Simulation summary

Q: What does DFT-HSE06 give for CoPdO3 [R-3]?
A: The magnitude of the largest Co magnetic moment within atomic spheres is 2.57 Bohr magnetons.

Q: What does DFT-HSE06 give for ZnIn2CrF6 [I4/mmm]?
A: The magnitude of the largest Cr magnetic moment within atomic spheres is 3.12 Bohr magnetons.

Task: estimate the DFT-HSE06 result for BaAgHgF6 [P1].
Answer: magnitude of the largest Ag magnetic moment within atomic spheres 0.61 Bohr magnetons and magnitude of the largest F magnetic moment within atomic spheres 0.10 Bohr magnetons

Q: What does DFT-HSE06 give for RbMn2Br6 [C2/m]?
A: The magnitude of the largest Mn magnetic moment within atomic spheres is 4.26 Bohr magnetons.

Task: estimate the DFT-HSE06 result for K5Np3O12 [P-62m].
Answer: magnitude of the largest Np magnetic moment within atomic spheres 0.61 Bohr magnetons

Q: What does DFT-HSE06 give for Na2LiUCl6 [R3]?
A: The magnitude of the largest U magnetic moment within atomic spheres is 2.71 Bohr magnetons.

Task: estimate the DFT-HSE06 result for CuAl2O4 [Cm].
Answer: magnitude of the largest Cu magnetic moment within atomic spheres 0.80 Bohr magnetons and magnitude of the largest O magnetic moment within atomic spheres 0.11 Bohr magnetons

Task: estimate the DFT-HSE06 result for Ag2MgFeF7 [Imma].
Answer: magnitude of the largest Fe magnetic moment within atomic spheres 4.12 Bohr magnetons

Task: estimate the DFT-HSE06 result for LaMnGeO5 [P-1].
Answer: magnitude of the largest Mn magnetic moment within atomic spheres 3.30 Bohr magnetons

Q: What does DFT-HSE06 give for CaCu2F6 [C2/m]?
A: The magnitude of the largest Cu magnetic moment within atomic spheres is 0.82 Bohr magnetons.

Q: What does DFT-HSE06 give for Ag2Ru2O7 [C2/m]?
A: The magnitude of the largest Ru magnetic moment within atomic spheres is 0.74 Bohr magnetons and the magnitude of the largest O magnetic moment within atomic spheres is 0.18 Bohr magnetons.

Q: What does DFT-HSE06 give for KMoF4 [P-1]?
A: The magnitude of the largest Mo magnetic moment within atomic spheres is 1.71 Bohr magnetons.

Q: What does DFT-HSE06 give for K3Li2F7 [P2/m]?
A: The magnitude of the largest F magnetic moment within atomic spheres is 0.48 Bohr magnetons.

Q: What does DFT-HSE06 give for CuSiO3·H2O [R-3]?
A: The magnitude of the largest Cu magnetic moment within atomic spheres is 0.77 Bohr magnetons.

Task: estimate the DFT-HSE06 result for BaSr3Mn4O12 [P-6m2].
Answer: magnitude of the largest Mn magnetic moment within atomic spheres 2.58 Bohr magnetons

Task: estimate the DFT-HSE06 result for Sr3Co2CmO8 [Cm].
Answer: magnitude of the largest Cm magnetic moment within an atomic sphere 6.46 Bohr magnetons, magnitude of the largest Co magnetic moment within atomic spheres 1.68 Bohr magnetons and magnitude of the largest O magnetic moment within atomic spheres 0.12 Bohr magnetons

Task: estimate the DFT-HSE06 result for NaAgRhF6 [P4_2nm].
Answer: magnitude of the largest Rh magnetic moment within atomic spheres 0.56 Bohr magnetons